rock-salt TiC (Fm-3m), +1.6% biaxial strain in the (110) plane
functional: MEAM (force field)
lowest optical phonon at the zone centre (negative if imaginary): 677.4 cm⁻¹

GaAs grown at 600 °C and anion share 0.5 with Be and N doping concentrations of 10^15.5 and 10^18.2 cm⁻³
functional: HSE (33% exact exchange) defect energies with PBEsol corrections in mass action
remark: an upper limit
log10 of the compensating charge per cm³: 12